Simulation summary

GaMn3H (P4mm), element: H by r2SCAN → average hydrogen binding energy Eb 0.33 eV per atom, volume expansion on H insertion, relative to the empty host -1.5 %, energy above competing phases after complete H removal 28 meV atom⁻¹, magnitude of the volume expansion relative to the H-free host 1.5 %, average H binding energy 0.33 eV